Computed values

When tetragonal Cd11Sr [I41/amd] is calculated with r2SCAN, the E_hull is 0.0 meV atom⁻¹, the cohesive energy per atom is 1.30 eV per atom, the density of states at the Fermi level is 0.22 per eV per atom, the Sommerfeld parameter γ from the bare DOS at EF is 6.2 mJ/(mol K²) and the density is 7.94 g cm⁻³. In experiments on it, the density is 7.91 g/cm³ (BaCd11 type, X-ray density, X-ray powder diffraction).
We ran PBEsol+DMFT on CoRhPtNi [Pmmm] and found that its γ is 53.72 mJ/(mol K²).